- FeZrO4 (Pc): r2SCAN+U volume of the conventional unit cell (72 atoms) 843.1 Å³
- ZnCl2 (R-3m, #166): DFT-LDA volume of the conventional unit cell (hexagonal axes, 9 atoms) 178.3 Å³
- Ir2NiAgAl4 (Cmmm, #65): DFT (PBEsol) volume of the conventional unit cell 217.0 Å³, number of formula units Z 2, volume per atom 13.56 Å³
- PbZrO3 (Ima2, #46): DFT (PBEsol) volume of the conventional unit cell 846.0 Å³, number of atoms in the cell 60
- IrZn7Ge8As12P4 (P1): DFT (r2SCAN) volume of the conventional unit cell (Z = 1) 699.2 Å³
- Ti2NbMo (F-43m, #216): DFT (PBE) volume of the conventional unit cell (Z = 4) 269.3 Å³
- LiSeH (Ama2, #40): DFT (r2SCAN) volume of the conventional unit cell 220.2 Å³, number of atoms in the cell 12
- Y6Sc2CN (P4/mmm): DFT (PBEsol) volume of the conventional unit cell 234.7 Å³, number of atoms in the cell 10
- Sm5CuBi3 (P-62m, #189): DFT (r2SCAN) volume of the conventional unit cell (Z = 2) 507.4 Å³
- Al2PSb (P4/mmm, #123): DFT (r2SCAN) volume of the conventional unit cell 80.03 Å³, number of formula units Z 1
- Sr12RhBi6 (R-3, #148): r2SCAN+rVV10 volume of the conventional unit cell (hexagonal axes) 2428 Å³, number of atoms in the cell 57
- Mg2SSe (I-42d): DFT (r2SCAN) volume of the conventional unit cell (16 atoms) 390.7 Å³
- ordered Hf0.5Zr1.5NiGa3 (R3m, #160): DFT (r2SCAN) volume of the conventional unit cell (hexagonal axes, 36 atoms) 576.0 Å³, volume per atom 16.00 Å³
- CaZn3O4 (I-42m, #121): DFT (r2SCAN) volume of the conventional unit cell 208.8 Å³, number of atoms in the cell 16
- PI3 (P63, #173): r2SCAN+rVV10 volume of the conventional unit cell 315.7 Å³, number of atoms in the cell 8, volume per atom 39.46 Å³
- SrMnO3 (Pm-3m): r2SCAN+U volume of the conventional unit cell (5 atoms) 54.80 Å³
- Rh3AlBi2 (P-62m, #189): rev-vdW-DF2 volume of the conventional unit cell (6 atoms) 121.7 Å³
- KLi3GeO4 (P-1, #2): DFT (PBEsol) volume of the conventional unit cell 201.3 Å³, number of formula units Z 2, volume per atom 11.18 Å³
- Cu4In4TeSe3S4 (P1): B3LYP+SOC volume of the conventional unit cell 406.0 Å³, number of formula units Z 1, volume per atom 25.38 Å³
- Mn2Hg2SeTe3 (P3m1, #156): DFT (r2SCAN) volume of the conventional unit cell 259.4 Å³, number of formula units Z 1
- Ba2CoZnN (P4/mmm, #123): DFT (r2SCAN) volume of the conventional unit cell (5 atoms) 118.2 Å³
- LiRa2BiSe (P63/mmc, #194): r2SCAN+rVV10 volume of the conventional unit cell 370.0 Å³, number of atoms in the cell 10
- moganite-type AlPO4 (P2/c, #13): DFT (r2SCAN) volume of the conventional unit cell (36 atoms) 463.3 Å³
- Ta2TiC3 (Immm): DFT (PBEsol) volume of the conventional unit cell 127.7 Å³, number of formula units Z 2, volume per atom 10.64 Å³